[r2SCAN+rVV10 with HSE06 band edges] hexagonal zinc telluride (P6_3mc), lithium on the zinc site (Li_Zn): acceptor level (0/1−) above Ev = 0.09 eV, acceptor level (0/1−) below Ec = 2.26 eV; vs lab value: ZnTe (F-43m): defect level above the valence band = 0.061 eV (for Li, acceptor, Zn site), defect level above the valence band = 0.06 eV (for Li, acceptor, Zn site, ionization energy)
[r2SCAN] CuNbO3 (P-1): electric field gradient Vzz at Cu = 7.04 ×10²¹ V/m², EFG asymmetry (Cu) = 0.59, magnitude of the Cu quadrupole coupling constant = 37.4 MHz, highest Cu NQR frequency = 19.8 MHz, electric field gradient Vzz at Nb = 7.72 ×10²¹ V/m², EFG asymmetry (Nb) = 0.49
[r2SCAN+rVV10] P-3m1 AgScSe2(10-10) on P-3m1 SrMg2As2(0001): work of separation W_sep = 0.770 J/m², minimum atom–atom distance between film and substrate = 2.51 angstrom, dipole-induced potential shift at the interface = 1.54 eV
[r2SCAN+U] AgFe(CO3)2 (R-3), at T = 300 K: phonon thermal conductivity = 3.4 W/mK, isotopically pure lattice thermal conductivity = 3.4 W/mK, lattice thermal conductivity at a grain size of 100 nm = 2.7 W/mK, lattice thermal diffusivity αL = 1.4 mm²/s, CV = 2.43 MJ/(m³ K), heat-capacity-weighted phonon–phonon linewidth in per cent of frequency = 2.4
[PET-MAD-S 1.6 (machine-learned potential)] L12 TaCo3, (001) biaxial strain, ε∥ = +1.5%, ε⊥ = 0: lowest q = 0 optical phonon frequency ν_opt (minus sign if imaginary) = 167.0 1/cm
[PET-OMat-S (machine-learned potential)] Zr4Cu4Si3GeAs4 (I-42m): bulk modulus K = 124 GPa
[r2SCAN with HSE06 band edges] CaGeO3 (I41/a), Ca vacancy, site 16f at 0.12 0.0 0.25 (remark: further charges may be stable): double donor level (2+/1+) above Ev = 0.56 eV, double donor level (2+/1+) below Ec = 4.01 eV, donor level (1+/0) above Ev = 0.94 eV, donor level (1+/0) below Ec = 3.64 eV, double acceptor level (1−/2−) above Ev = 2.10 eV, double acceptor level (1−/2−) below Ec = 2.48 eV
[r2SCAN with HSE06 band edges] alpha-trisilicon tetranitride, phosphorus in an interstitial position (P_i) (remark: further charges may be stable): acceptor level (0/1−) above Ev = 3.51 eV, acceptor level (0/1−) below Ec = 2.63 eV, transition level (1−/3−) above Ev = 4.92 eV, transition level (1−/3−) below Ec = 1.21 eV
[r2SCAN] Mg2Pd21P6 (Fm-3m): real relative permittivity (n² − k²) at 633 nm = -6.0, Im(ε) at 633 nm = 19
[r2SCAN with hybrid band edges] GaN/a-SnO2 interface (remark: a learned potential made the glass): hole barrier height = 0.924 eV
[r2SCAN+rVV10] RbKHg2Cl6 (C2/c): electric field gradient Vzz at Rb = -2.36 ×10²¹ V/m², EFG asymmetry (Rb) = 0.20, magnitude of the Rb quadrupole coupling constant = 7.63 MHz, highest Rb NQR frequency = 3.84 MHz, electric field gradient Vzz at K = -1.84 ×10²¹ V/m², EFG asymmetry (K) = 0.46
[r2SCAN+U] TiV3(PO4)6 (R3): mass density = 2.94 g/cc
[BLYP] PbFeO(BO3) (Pnma): elastic stiffness coefficient c33 = 79.9 GPa, elastic stiffness coefficient c44 = 49.5 GPa, elastic stiffness coefficient c66 = 30.8 GPa
[HSE06] Ti5C3P2 (R-3m): N(E) within ~0.2 eV of EF = 0.353 states/eV per atom
[r2SCAN+U] chromous orthosilicate (Cr2SiO4) (Fddd), (010) surface plane, top layer CrO2, then Si: shift of the outer Cr atoms toward the vacuum, relative to the slab midplane = -0.47 angstrom, shift of the outer O atoms toward the vacuum, relative to the slab midplane = -0.13 angstrom
[HSE06] Cu2CdSiSe2.5S1.5 (Pmn2_1), random solid solution: calculated band gap = 1.82 eV